First-principles data

SnMgO2 (P4/nmm)
functional: PBE+D3(BJ)
cell volume: 115.6 Å³
number of formula units Z: 2

Pd (Fm-3m)
functional: revTPSS
volume of the unit cell: 58.32 Å³
number of atoms in the cell: 4

TiNa2F6 (Fddd)
functional: r2SCAN meta-GGA
cell volume: 906.5 Å³
number of formula units Z: 8

Sc3VO4Cl4 (Fmm2)
functional: r2SCAN+D3(BJ)-ATM
cell volume V: 865.1 Å³
number of formula units Z: 4

Sr4Pd4Sb3As (Imm2)
functional: DFT (PBEsol)
unit cell volume (24 atoms): 616.4 Å³

In5Te6 (C2/m)
functional: r2SCAN+rVV10
volume of the conventional unit cell: 668.8 Å³
number of formula units Z: 2

RbIBr2 (R-3m)
functional: MS1
volume of the unit cell (hexagonal axes): 488.7 Å³
number of formula units Z: 3
volume per atom: 40.72 Å³

Mg3Zr2Hf (I4/mmm)
functional: DFT (PBEsol)
volume of the conventional unit cell: 502.5 Å³
number of formula units Z: 4

BiSBr (P3m1)
functional: DFT-LDA
volume of the unit cell: 83.71 Å³
number of atoms in the cell: 3

SiMoO5 (Amm2)
functional: PET-OMAD-S (machine-learned potential)
cell volume V (14 atoms): 158.2 Å³

NiZnEu2O6 (P21/c)
functional: r2SCAN+U
unit cell volume (Z = 2): 220.2 Å³

NbNa2I6 (R-3)
functional: r2SCAN+rVV10
unit cell volume (hexagonal axes, Z = 3): 985.8 Å³
volume per atom: 36.51 Å³

Pt2Y2La2O (I4/mmm)
functional: SevenNet-l3i5 (machine-learned potential)
unit-cell volume (14 atoms): 332.7 Å³

B11 TiAu (P4/nmm)
functional: DFT (PBE)
unit-cell volume (Z = 2): 68.48 Å³

Ga5CuTi4 (P4/m)
functional: DFT (PBEsol)
unit cell volume (Z = 1): 147.8 Å³

CdSnS2 (P4/mmm)
functional: rVV10
unit cell volume: 93.01 Å³
number of atoms in the cell: 4
volume per atom: 23.25 Å³